DFT results

PBEsol predicts that B20 cobalt monosilicide [P213] has a conventional cell volume of 84.43 Å³, a number of formula units Z of 4 and a volume per atom of 10.55 Å³.
r²SCAN+rVV10 predicts that antifluorite dimagnesium carbide has a volume of the unit cell (12 atoms) of 158.6 Å³.
r2SCAN gives CsInW2O8 [P-3m1] a cell volume of 244.8 Å³ and a number of formula units Z of 1.
HSE06 gives Al4MnPd5 [P4/mmm] (remark: not the ground state) a cell volume (10 atoms) of 145.1 Å³.
r2SCAN predicts that Ag2Se [P21/c] has a cell volume V (Z = 4) of 255.7 Å³.
r2SCAN gives CaGdPTe [R3m] a unit cell volume (hexagonal axes) of 334.1 Å³ and a number of atoms in the cell of 12.
r²SCANh predicts that Ag2InGaSSe3 [P1] has a volume of the conventional unit cell (8 atoms) of 203.3 Å³ and a volume per atom of 25.42 Å³.
r²SCAN+D3(BJ) predicts that KSnSe3 [P-1] has a unit cell volume of 306.3 Å³ and a number of atoms in the cell of 10.